First-principles data

BEEF-vdW predicts that SSeSn$_{2}$Te$_{2}$ [P3m1, no. 156] (remark: doubtful: it relaxed to a cell whose proportions differ from the given one's by over 8%) has a unit-cell volume of 181.3 Å³ and a number of formula units Z of 1. r2SCAN+rVV10 predicts that triclinic AgSe<sub>2</sub>Br<sub>6</sub> [P-1] has a conventional cell volume of 272.6 Å³ and a number of atoms in the cell of 9. r2SCAN+rVV10 gives Gd2ICl5 [Pm] a unit-cell volume of 214.6 Å³ and a number of formula units Z of 1. r2SCAN+U+rVV10 gives trigonal CoHfBr<sub>6</sub> [P-31c] a cell volume (Z = 2) of 459.0 Å³. DFT-PBEsol gives orthorhombic Ti<sub>3</sub>SnO<sub>8</sub> [Immm] a volume of the conventional unit cell (Z = 2) of 259.3 Å³. DFT-r2SCAN predicts that tetragonal CoFeSb [P4/nmm] (remark: doubtful: two programs disagree under PBEsol) has a cell volume (Z = 2) of 94.58 Å³ and a volume per atom of 15.76 Å³. PET-MAD-S 1.6+D3(BJ) (machine-learned potential) predicts that tetragonal Cs<sub>2</sub>FI [P4/mbm] has a conventional cell volume of 318.2 Å³, a number of formula units Z of 2 and a volume per atom of 39.77 Å³. r2SCANh gives monoclinic Pb<sub>2</sub>NbO<sub>2</sub>(SeO<sub>3</sub>)<sub>2</sub>Cl [P2<sub>1</sub>] a cell volume V of 467.9 Å³ and a number of atoms in the cell of 28. DFT-r2SCAN gives orthorhombic GeO<sub>2</sub> [Fddd] a cell volume V of 249.3 Å³ and a number of atoms in the cell of 24. r2SCAN+rVV10 gives rhombohedral CsYSe<sub>2</sub> [R-3m] a volume of the unit cell (hexagonal axes, 12 atoms) of 383.6 Å³. WC predicts that tetragonal MnRu<sub>2</sub>Al<sub>3</sub> [P4/mmm] has a unit cell volume of 79.31 Å³ and a number of formula units Z of 1. rigid-ion Morse (force field) gives SnO2 [Pnma] a conventional cell volume of 325.6 Å³ and a number of atoms in the cell of 24. PET-MAD-S 1.6 (machine-learned potential) gives monoclinic Zn<sub>3</sub>Sn<sub>2</sub>Te<sub>5</sub> [C2/m] a cell volume V of 538.7 Å³ and a number of atoms in the cell of 20. EAM (force field) predicts that tetragonal WPt<sub>3</sub> [I4/mmm] has a conventional cell volume of 127.1 Å³, a number of atoms in the cell of 8 and a volume per atom of 15.89 Å³. DFT-r2SCAN predicts that tetragonal YFe<sub>2</sub>H<sub>6</sub> [P4/nmm] has a volume of the unit cell of 141.5 Å³ and a number of atoms in the cell of 18. DFT-PBEsol predicts that orthorhombic Ru<sub>3</sub>NiAl<sub>6</sub> [Amm2] has a volume of the unit cell of 265.6 Å³, a number of formula units Z of 2 and a volume per atom of 13.28 Å³.